First-principles data

| Crystal | Symmetry | Method | Result |
|---|---|---|---|
| Ti4C2PSe | P-6m2 | r²SCAN | energy above the hull (EAH) 14 meV atom⁻¹; crystal binding energy relative to isolated atoms 6.15 eV atom⁻¹; DOS at the Fermi level 0.39 per eV per atom; unrenormalized Sommerfeld coefficient γ0 7.28 mJ/(mol K²); ρ 5.20 g/cm^3 |
| Cu2ZrIn | Fm-3m | ab initio molecular dynamics (r2SCAN, at a learned potential's melting point) | enthalpy of fusion from ab initio molecular dynamics 97.6 kJ/mol; relative volume change upon fusion 8.8 %; volume of the solid at the calculated melting point from ab initio molecular dynamics 17.19 Å³/atom; AIMD liquid density at the calculated melting point 7.39 g/cm^3; liquid-phase diffusion constant ⟨D⟩ averaged over all atoms at the computed melting point, from DFT-MD 1.1 10⁻⁵ cm²/s; AIMD density of states at the Fermi level of the liquid at the calculated melting point 0.62 per eV and atom |
| La3Cr2N6 | I4/mmm | r²SCAN | energy above the hull (EAH) 111 meV atom⁻¹; crystal binding energy relative to isolated atoms 5.51 eV atom⁻¹; DOS at the Fermi level 0.37 per eV per atom; unrenormalized Sommerfeld coefficient γ0 9.6 mJ/(mol K²); ρ 6.77 g/cm^3 |
| RbSrCO3F | P-6m2 | PBEsol | entropy S at T = 298.15 K 192.71 J/(mol K) |
| Ba3MgIrO6 | R-3c | r²SCAN | isochoric heat capacity CV at T = 50 K 53 J/(mol K); isochoric heat capacity CV at T = 100 K 118 J/(mol K); isochoric heat capacity CV at T = 200 K 196 J/(mol K); isochoric heat capacity CV at T = 298 K 231 J/(mol K); isochoric heat capacity CV at T = 600 K 262 J/(mol K); isochoric heat capacity CV at T = 1000 K 270 J/(mol K) |
| Pd8Cu3Au8 | P-1 | r²SCAN | energy above the hull (EAH) 32 meV atom⁻¹; crystal binding energy relative to isolated atoms 3.88 eV atom⁻¹; DOS at the Fermi level 0.35 per eV per atom; unrenormalized Sommerfeld coefficient γ0 15.8 mJ/(mol K²); ρ 14.75 g/cm^3; ΔEf with SOC -0.105 eV atom⁻¹ |
| ordered Hf2.5Ti0.5Zn2 | P4/mmm | r²SCAN | energy above the hull (EAH) 39 meV atom⁻¹; crystal binding energy relative to isolated atoms 4.42 eV atom⁻¹; DOS at the Fermi level 0.57 per eV per atom; unrenormalized Sommerfeld coefficient γ0 6.65 mJ/(mol K²); ρ 10.97 g/cm^3; ΔEf with SOC -0.187 eV atom⁻¹ |
| Pt8Ni | I4/mmm | PBEsol+DMFT | Sommerfeld parameter γ 50.796 mJ/(mol K²) |